## Mo3NiB3 (Cmcm)
r2SCAN+rVV10 results
magnetic moment: 0.00 μB/formula unit

## AgV2O6 (C2/c)
r2SCAN+U results
magnetic moment: 0.00 μB/formula unit

## AlNH2 (P3m1)
r2SCAN+rVV10 results
magnetic moment: 0.00 μB/formula unit

## divanadium hydride (C2/m)
DFT-PBE results
magnetic moment: 0.00 μB/formula unit

## Ba5Ac2Nb16O40 (P2/m)
DFT-r2SCAN results
magnetic moment: 0.00 μB/formula unit

## Mg4Te3S (Amm2)
r2SCAN+rVV10 results
magnetic moment: 0.00 μB/formula unit

## molybdenum trioxide (P-62m)
DFT-r2SCAN results
magnetic moment: 0.00 μB/formula unit

## MgHg2 (I4/mmm)
DFT-r2SCAN results
magnetic moment: 0.00 μB/formula unit

## Co3Cu4 (R3m)
DFT-r2SCAN results
remark: another spin order may be lower
magnetic moment: 5.37 μB/formula unit

## Bi2FeGaO6 (R3)
r2SCAN+U results
magnetic moment: 0.00 μB/formula unit

## Ca3Zn5Ge (Imm2)
DFT-r2SCAN results
magnetic moment: 0.00 μB/formula unit

## ZnCrF6 (R-3)
PBEsol+SOC results
magnetic moment: 2.00 μB/formula unit